First-principles data

r2SCAN+U gives Cr$_{2}$Mn$_{3}$Ca$_{2}$Ba$_{7}$O$_{20}$ in C2/m an elastic stiffness constant C$_{46}$ of -2.4 GPa. r2SCAN with HSE06 band edges gives a crystalline Pt/a-HfO$_{2}$ stack, with 4.5 interfacial O atoms per nm² (remark: a learned potential made the glass; doubtful) a hole injection barrier of 1.777 eV.